First-principles data

crystal	symmetry	case	functional	surface energy σ [J/m²]
MgCrO4 (magnesium chromate(VI))	No. 152	(10-12) surface, nonmagnetic calculation	r2SCAN meta-GGA	0.48
Pd5Ge	No. 12	(110) surface, film thickness 8.9 Å	GGA-PBEsol	1.57